Simulation summary

Task: estimate the DFT (r2SCAN) result for Ge2 Ni6 Sc3 in Im3̄m, no. 229.
Answer: mean Bader basin volume (Sc) 12.1 Å³, mean Bader basin volume (Ni) 13.1 Å³ and mean Bader basin volume (Ge) 18.6 Å³

Q: What does DFT (r2SCAN) give for Al1 S8 Ta4 in F4̄3m, no. 216?
A: The mean Bader basin volume (Al) is 5.6 Å³, the mean Bader basin volume (Ta) is 13.0 Å³ and the mean Bader basin volume (S) is 23.8 Å³.

Q: What does r²SCAN+U give for F1 O3 Ti2 in Pnnm, no. 58?
A: The mean Bader basin volume (Ti) is 7.2 Å³, the mean Bader basin volume (O) is 12.3 Å³ and the mean Bader basin volume (F) is 12.1 Å³.

Task: estimate the DFT (r2SCAN) result for V4WRu3 in Pmmm.
Answer: mean Bader basin volume (V) 9.5 Å³, mean Bader basin volume (W) 17.7 Å³ and mean Bader basin volume (Ru) 17.8 Å³

Task: estimate the r²SCAN+rVV10 result for Ag1 Ce2 K1 Se4 in Cmcm, no. 63.
Answer: mean Bader basin volume (K) 21.7 Å³, mean Bader basin volume (Ag) 21.4 Å³, mean Bader basin volume (Ce) 21.3 Å³ and mean Bader basin volume (Se) 36.1 Å³

Task: estimate the DFT (r2SCAN) result for orthorhombic aluminum molybdate.
Answer: mean Bader basin volume (Al) 3.2 Å³, mean Bader basin volume (Mo) 11.3 Å³ and mean Bader basin volume (O) 17.2 Å³

Q: What does DFT (r2SCAN) give for Au1 Mn1 Pd4 in C2/m, no. 12?
A: The mean Bader basin volume (Mn) is 11.0 Å³, the mean Bader basin volume (Pd) is 15.8 Å³ and the mean Bader basin volume (Au) is 17.7 Å³.

Task: estimate the DFT (r2SCAN) result for Mg1 P1 Ru1 in P6̄2m, no. 189.
Answer: mean Bader basin volume (Mg) 5.0 Å³, mean Bader basin volume (Ru) 18.4 Å³ and mean Bader basin volume (P) 19.0 Å³

Task: estimate the r²SCAN+U+rVV10 result for CrF₄ (chromium tetrafluoride) in C2/c, no. 15.
Answer: mean Bader basin volume (Cr) 6.5 Å³ and mean Bader basin volume (F) 13.0 Å³

Task: estimate the r²SCAN+U result for Mg2NbMoO6 in R3.
Answer: mean Bader basin volume (Mg) 4.7 Å³, mean Bader basin volume (Nb) 9.0 Å³, mean Bader basin volume (Mo) 12.4 Å³ and mean Bader basin volume (O) 13.4 Å³

Task: estimate the DFT (r2SCAN) result for Al4 Au3 La2 Sb1 in P4̄m2, no. 115.
Answer: mean Bader basin volume (La) 23.0 Å³, mean Bader basin volume (Au) 33.5 Å³, mean Bader basin volume (Al) 9.7 Å³ and mean Bader basin volume (Sb) 30.4 Å³

Task: estimate the r²SCAN+rVV10 result for C16H17BrN2O4 in P-1.
Answer: mean Bader basin volume (C) 8.7 Å³, mean Bader basin volume (H) 6.4 Å³, mean Bader basin volume (O) 14.7 Å³, mean Bader basin volume (N) 13.3 Å³ and mean Bader basin volume (Br) 37.9 Å³